Calculated properties

r²SCAN predicts that Au₂PdSn₄ [#12] has a reflectance (450 nm) of 73 %, a reflectance (550 nm) of 72 %, a reflectance (633 nm) of 71 % and a reflectance (650 nm) of 71 %.
r²SCAN gives AuPd₄Sb [#12] a reflectance (450 nm) of 51 %, a reflectance (550 nm) of 58 %, a reflectance (633 nm) of 63 % and a reflectance (650 nm) of 64 %.
r²SCAN gives Al₃CuGe₂Hf₃ [#189] a reflectance (450 nm) of 54 %, a reflectance (550 nm) of 53 %, a reflectance (633 nm) of 53 % and a reflectance (650 nm) of 53 %.
r²SCAN gives AsPd₅Zn [#123] a reflectance (450 nm) of 59 %, a reflectance (550 nm) of 61 %, a reflectance (633 nm) of 61 % and a reflectance (650 nm) of 61 %.
r²SCAN predicts that NiZn₂Zr [#216] has a reflectance (450 nm) of 45 %, a reflectance (550 nm) of 42 %, a reflectance (633 nm) of 51 % and a reflectance (650 nm) of 53 %.
r²SCAN gives AlFe₅Ga₂ [#139] a reflectance (450 nm) of 51 %, a reflectance (550 nm) of 49 %, a reflectance (633 nm) of 47 % and a reflectance (650 nm) of 48 %.
r2SCAN+rVV10 gives Ca₂Te₃Y [#71] a reflectance (450 nm) of 22 %, a reflectance (550 nm) of 16 %, a reflectance (633 nm) of 12 % and a reflectance (650 nm) of 11 %.
r²SCAN gives Ir2ZnSn [I4/mmm] a reflectance (450 nm) of 42 %, a reflectance (550 nm) of 46 %, a reflectance (633 nm) of 54 % and a reflectance (650 nm) of 54 %.